{"formula": "orthorhombic Sr2Au2Sb", "sg": "Immm", "xc": "r²SCAN+rVV10", "states at the Fermi level per eV per atom of its element (Sr 4d)": 0.45, "states at the Fermi level per eV per atom of its element (Au 5d)": 0.048, "states at the Fermi level per eV per atom of its element (Sb 5s)": 0.061, "states at the Fermi level per eV per atom of its element (Sb 5p)": 0.29}
{"formula": "tetragonal ZnIn2SnSb4", "sg": "I-42m", "xc": "r²SCAN+rVV10", "density [g/cm³]": 5.69, "energy above competing phases [meV/atom]": 5, "cohesive energy [eV/atom]": 2.84}
{"formula": "cubic MgTaRuIr", "sg": "F-43m", "xc": "HSE03", "theoretical band gap [eV]": 0.3}
{"formula": "CsKMnF4", "sg": "I4mm", "xc": "r²SCAN+U", "distance to the next valence band of its spin [eV]": 0.31}
{"formula": "monoclinic RbTmCl4", "sg": "C2/c", "xc": "r²SCAN+rVV10", "energy of formation [eV per atom]": -2.6}
{"formula": "MgPb2Se3", "sg": "P-3m1", "case": "+2.4% biaxial strain in the (0001) plane, other dimensions held", "xc": "DFT-LDA", "hole mass (harmonic mean over directions) [m_e]": 0.164, "energy relative to the unstrained cell [meV/atom]": 11.67, "mean in-plane stress, positive in tension [GPa]": 2.967}
{"formula": "tetragonal Pd5TlTe", "sg": "P4/mmm", "xc": "r2SCAN meta-GGA", "interband ε2 (3 eV)": 8.8, "interband ε2 (5 eV)": 5.7}
{"formula": "monoclinic NaBiTi2O6", "sg": "C2/c", "xc": "WC", "mean electron mass [electron masses]": 2.22}
{"formula": "monoclinic Sn(SeO4)2", "sg": "C2/c", "xc": "DD-RSH-CAM with spin-orbit coupling", "theoretical excess of the least direct gap over the band gap by DD-RSH-CAM [eV]": 0.00}
{"formula": "YSi3N5", "sg": "P212121", "case": "Y vacancy", "xc": "r²SCAN with HSE06 band edges", "unpaired electrons (charge -2)": 1, "unpaired electrons (charge -3)": 0.00}
{"formula": "orthorhombic VAsSiO", "sg": "Pmma", "xc": "DFT (PBEsol)", "density of states within about 0.2 eV of the Fermi level [states/eV per atom]": 0.501, "spin polarisation near the Fermi level [%]": 25.11, "largest spin moment on one atom [μB]": 1.276}
{"formula": "tetragonal ZrCoBN", "sg": "P4/nmm", "xc": "r2SCAN meta-GGA", "unscreened plasma energy of free electrons [eV]": 4.43, "sunlight absorbed by an opaque piece [%]": 53, "daylight through a 10 nm film [%]": 27, "width of hyperbolic range [eV]": 0.00, "mean interband ε2 from 800 to 2500 nm": 11}
{"formula": "SrCu2GaAl", "sg": "P4/nmm", "xc": "r2SCAN meta-GGA", "states at the Fermi level per eV per atom of its element (Sr 4d)": 0.59, "states at the Fermi level per eV per atom of its element (Cu 3d)": 0.11, "states at the Fermi level per eV per atom of its element (Ga 4s)": 0.053, "states at the Fermi level per eV per atom of its element (Ga 4p)": 0.51, "states at the Fermi level per eV per atom of its element (Al 3p)": 0.70}
{"formula": "ScHfRh", "sg": "P4/nmm", "xc": "r2SCAN meta-GGA", "magnetisation [T]": 0.14, "spin polarisation at Fermi level [%]": 27}
{"formula": "CrPt5Sb", "sg": "P4/mmm", "xc": "r2SCAN meta-GGA", "field gradient Vzz (Cr) [×10²¹ V/m²]": -0.61, "field gradient's asymmetry (Cr)": 0.00, "quadrupole coupling size (Cr) [MHz]": 2.21, "highest NQR line (Cr) [MHz]": 1.11, "field gradient Vzz (Sb) [×10²¹ V/m²]": -4.34, "field gradient's asymmetry (Sb)": 0.00}
{"formula": "MgPtAu2", "sg": "I-4m2", "xc": "r2SCAN meta-GGA", "shear modulus [GPa]": 51.0, "Young's modulus [GPa]": 138, "Poisson ratio": 0.35, "density [g/cm³]": 15.4, "hydrostatic bulk modulus [GPa]": 152, "universal anisotropy index": 0.47}
{"formula": "orthorhombic Au3Ag2Zn", "sg": "Cmmm", "xc": "DFT (PBEsol)", "energy of formation [eV per atom]": -0.1}
{"formula": "trigonal RbAu3Se2", "sg": "P-3m1", "xc": "r²SCAN+rVV10", "field gradient Vzz (Rb) [×10²¹ V/m²]": 1.99, "field gradient's asymmetry (Rb)": 0.00, "quadrupole coupling size (Rb) [MHz]": 6.44, "highest NQR line (Rb) [MHz]": 3.22, "field gradient Vzz (Se) [×10²¹ V/m²]": 8.84, "field gradient's asymmetry (Se)": 0.00}
{"formula": "monoclinic K2RhH2F8", "sg": "P21/c", "xc": "r2SCAN meta-GGA", "energy above hull [meV/atom]": 0.0, "cohesive energy [eV/atom]": 3.68, "density [g/cm³]": 3.06}
{"formula": "orthorhombic LiMg3Zn", "sg": "Cmcm", "xc": "r2SCAN meta-GGA", "resistivity times mean free path along worst axis [×10⁻¹⁶ Ω m²]": 17.4}
{"formula": "Li2GeSe3", "sg": "Imm2", "xc": "PET-MAD-S 1.6+D3(BJ) (machine-learned potential)", "lowest optical phonon at the zone centre (negative if imaginary) [cm⁻¹]": 49.84}
{"formula": "tetragonal V2IrSi2", "sg": "P4/mbm", "xc": "r2SCAN meta-GGA", "states at the Fermi level [per eV per atom]": 0.38}
{"formula": "monoclinic Tl3Y2USe6", "sg": "C2/m", "xc": "r²SCAN+rVV10", "electron density of states mass [m_e]": 3.1, "effective density of conduction states at 300 K [per cm³]": 1.4e+20, "distance to the next conduction band of its spin [eV]": 0.03, "hole mass [m_e]": 39, "hole density of states mass [m_e]": 16, "effective density of valence states at 300 K [per cm³]": 1.7e+21}
{"formula": "cubic ordered Ga0.75Al0.25Sb", "sg": "P-43m", "case": "at 2 GPa", "xc": "DFT (PBEsol)", "volume [Å³ per atom]": 28}
{"formula": "orpiment (As2S3)", "case": "P at the S position, site 4e at 0.17 0.1 0.15", "xc": "r²SCAN+rVV10 with HSE06 band edges", "emission width at 300 K (electron capture at charge 0) [eV]": 0.31}
{"formula": "rhombohedral MgMnTe2", "sg": "R3m", "xc": "r²SCAN+rVV10", "sizes of spin moments (with spin-orbit coupling, Mn) [μB]": 4.38}
{"formula": "hexagonal V4GaC2S", "sg": "P-6m2", "xc": "r2SCAN meta-GGA", "electrons per atom (filled shells, V 3d)": 3.9, "band centre from the Fermi level (filled shells, V 3d) [eV]": -2.96, "electrons per atom (filled shells, Ga 4s)": 1.2, "band centre from the Fermi level (filled shells, Ga 4s) [eV]": -6.51, "electrons per atom (filled shells, Ga 4p)": 2.3, "band centre from the Fermi level (filled shells, Ga 4p) [eV]": -3.30}
{"formula": "cubic Ac2TlIn", "sg": "Fm-3m", "xc": "r2SCAN meta-GGA", "states at the Fermi level per eV per atom of its element (Ac 6d)": 0.75, "states at the Fermi level per eV per atom of its element (Ac 5f)": 0.088, "states at the Fermi level per eV per atom of its element (Tl 6s)": 0.041, "states at the Fermi level per eV per atom of its element (Tl 6p)": 0.38, "states at the Fermi level per eV per atom of its element (In 5s)": 0.047, "states at the Fermi level per eV per atom of its element (In 5p)": 0.37}
{"formula": "trigonal U2AsON", "sg": "P3m1", "xc": "r2SCAN meta-GGA", "permittivity at 633 nm (ε1)": 10, "permittivity at 633 nm (ε2)": 7.7}
{"formula": "monoclinic CaMg5Se6", "sg": "C2/m", "case": "+1.6% biaxial strain in the (100) plane", "xc": "PET-MAD-S 1.6 (machine-learned potential)", "energy relative to the unstrained cell [meV/atom]": 4.285, "mean in-plane stress, positive in tension [GPa]": 1.985}
{"formula": "tetragonal Ni6InAs", "sg": "P4/mmm", "xc": "r2SCAN meta-GGA", "states at the Fermi level [per eV per atom]": 0.58}
{"formula": "rutile RhO2", "xc": "r2SCAN meta-GGA", "states at the Fermi level [per eV per atom]": 0.44}